First-principles data

| Compound | Space group | Case | Theory | Remark | Result |
|---|---|---|---|---|---|
| Fe3Rh4In | P4/mmm, no. 123 | - | r2SCAN | - | L* (CIELAB colour) 80; CIELAB a* (+ red, − green) 1; b* -2; CIELAB chroma 2 |
| (110)-oriented C2H10F10N2Np2 surface | C2/c, no. 15 | top layer half a layer of F, then F, from the bulk band edges | r2SCAN+rVV10 | - | surface ionization energy 7.26 eV |
| CaMgNi3B | P6/mmm, no. 191 | - | r2SCAN | - | interband contribution to ε_2 at 0.5 eV 36; interband contribution to ε_2 at 0.75 eV 40; interband contribution to ε_2 at 1 eV 35; interband contribution to ε_2 at 1.25 eV 27; interband contribution to ε_2 at 1.5 eV 22; interband contribution to ε_2 at 2 eV 17 |
| Ca2FeCrO5 | Pnma | - | r2SCAN+U | - | E above hull 10 meV/atom; mass density 4.06 g/cm³ |
| HfNbO4 | I4_1md, no. 109 | - | HSE06 | - | calculated band gap 1.52 eV |
| amorphous Si23Se77 | - | - | r2SCAN+rVV10 | a learned potential made the glass | harmonic vibrational heat capacity per unit mass at 100 K 0.226 kJ/(kg K); harmonic vibrational heat capacity per unit mass at 150 K 0.275 kJ/(kg K); harmonic vibrational heat capacity per unit mass at 200 K 0.305 kJ/(kg K); harmonic vibrational heat capacity per unit mass at 250 K 0.324 kJ/(kg K); harmonic vibrational heat capacity per unit mass at 300 K 0.336 kJ/(kg K); harmonic vibrational heat capacity per unit mass at 400 K 0.350 kJ/(kg K) |
| BaIn2As2 | P2/m, no. 10 | conduction electrons | HSE06 + spin-orbit coupling | - | Seebeck coefficient at 600 K and a carrier concentration of 1e+18 cm⁻³ -336 μV K⁻¹; Seebeck coefficient at 600 K and a carrier concentration of 1e+19 cm⁻³ -161 μV K⁻¹; Seebeck coefficient at 600 K and a carrier concentration of 1e+20 cm⁻³ -78 μV K⁻¹ |
| V6WSi | Pm-3, no. 200 | - | HSE06 | - | electronic DOS in a window of about ±0.2 eV centered on the Fermi energy 0.478 states/eV per atom; modulus of rigidity (Hill average) 87.38 GPa; aggregate Young's modulus Y (VRH) 231.5 GPa; second-order elastic constant C11 333.0 GPa; second-order elastic constant C12 163.9 GPa; second-order elastic constant C44 89.32 GPa |
| K3VO3S | P2_1/m, no. 11 | point defect N_S | r2SCAN with HSE06 band edges | - | FWHM at 300 K of the luminescence from hole capture by a centre of charge -1 0.64 eV |
| Li7Mn20O40 | P1, no. 1 | - | r2SCAN+U | - | highest magnetic moment on any atom 3.25 μB; magnetisation μ_0M 0.00 T; energy by which FM order is favored over the best competing order -5 meV per magnetic atom |
| BiRhF6 | R-3 | - | SevenNet-0 (machine-learned potential) | - | second-order elastic constant C44 29.27 GPa; Voigt-Reuss-Hill Poisson ratio ν_VRH 0.134; polycrystalline longitudinal sound velocity 2.825 km/s; transverse sound velocity v_t of the polycrystalline aggregate 1.836 km/s; elastic Debye temperature θ_D 237.2 K |
| BaTiF6 | Fm-3m | - | r2SCAN + spin-orbit coupling | - | spin-orbit splitting energy Δ_0 of the valence band 0.032 eV; valence-band spin splitting Δ_v 0.00 meV; valence-band spin-splitting constant 0.00 eV Å; conduction-band spin splitting 0.00 meV; conduction-band spin-splitting coefficient α 0.00 eV Å |